Al2Pt4Y3 [C2/m] was studied in DFT-r2SCAN, where its imaginary part of the interband dielectric function at 3 eV equals 9.0 and its imaginary part of the interband dielectric function at 5 eV equals 7.5. La2IrSn4 [Amm2] was studied in DFT-r2SCAN, where its imaginary part of the interband dielectric function at 0.5 eV equals 38, its imaginary part of the interband dielectric function at 0.75 eV equals 35, its imaginary part of the interband dielectric function at 1 eV equals 20, its imaginary part of the interband dielectric function at 1.25 eV equals 18, its imaginary part of the interband dielectric function at 1.5 eV equals 18 and its imaginary part of the interband dielectric function at 2 eV equals 18. CoPPa [P-3m1] was studied in DFT-r2SCAN, where its imaginary part of the interband dielectric function at 0.5 eV equals 35, its imaginary part of the interband dielectric function at 0.75 eV equals 24, its imaginary part of the interband dielectric function at 1 eV equals 26, its imaginary part of the interband dielectric function at 1.25 eV equals 21, its imaginary part of the interband dielectric function at 1.5 eV equals 26 and its imaginary part of the interband dielectric function at 2 eV equals 24. Within r²SCAN+rVV10, La4NiTe3 [Cmmm] is found to have an imaginary part of the interband dielectric function at 3 eV of 6.9 and an imaginary part of the interband dielectric function at 5 eV of 9.2. MgPd3B [P4/mbm] was studied in DFT-r2SCAN, where its imaginary part of the interband dielectric function at 3 eV equals 11 and its imaginary part of the interband dielectric function at 5 eV equals 5.7. GaIr4Sc3 [Pmmm] was studied in DFT-r2SCAN, where its imaginary part of the interband dielectric function at 0.5 eV equals 85, its imaginary part of the interband dielectric function at 0.75 eV equals 80, its imaginary part of the interband dielectric function at 1 eV equals 55, its imaginary part of the interband dielectric function at 1.25 eV equals 42, its imaginary part of the interband dielectric function at 1.5 eV equals 27 and its imaginary part of the interband dielectric function at 2 eV equals 15. Within DFT-r2SCAN, AgCu2Pd [Fm-3m] is found to have an imaginary part of the interband dielectric function at 3 eV of 8.5 and an imaginary part of the interband dielectric function at 5 eV of 4.3. Within DFT-r2SCAN, KPt5 [P6/mmm] is found to have an imaginary part of the interband dielectric function at 3 eV of 12 and an imaginary part of the interband dielectric function at 5 eV of 4.3. Within DFT-r2SCAN, La5PtAg2 [Pbam] is found to have an imaginary part of the interband dielectric function at 3 eV of 7.4 and an imaginary part of the interband dielectric function at 5 eV of 6.4. Co2FeZn [P4/mmm] was studied in DFT-r2SCAN, where its imaginary part of the interband dielectric function at 0.5 eV equals 44, its imaginary part of the interband dielectric function at 0.75 eV equals 38, its imaginary part of the interband dielectric function at 1 eV equals 29, its imaginary part of the interband dielectric function at 1.25 eV equals 24, its imaginary part of the interband dielectric function at 1.5 eV equals 27 and its imaginary part of the interband dielectric function at 2 eV equals 35. Cu4Zn3Ga [P4/mmm] was studied in DFT-r2SCAN, where its imaginary part of the interband dielectric function at 3 eV equals 14 and its imaginary part of the interband dielectric function at 5 eV equals 5.5. Within DFT-r2SCAN, AuIn2La [Cmcm] is found to have an imaginary part of the interband dielectric function at 0.5 eV of 26, an imaginary part of the interband dielectric function at 0.75 eV of 31, an imaginary part of the interband dielectric function at 1 eV of 41, an imaginary part of the interband dielectric function at 1.25 eV of 38, an imaginary part of the interband dielectric function at 1.5 eV of 30 and an imaginary part of the interband dielectric function at 2 eV of 26.